Calculated properties

- tetragonal PtNi3 (space group I4/mmm, no. 139): EAM (force field) unit-cell volume 183.4 Å³, number of formula units Z 4
- Ti2Ir (space group I4/mmm): PET-OMat-S (machine-learned potential) unit-cell volume (Z = 2) 92.83 Å³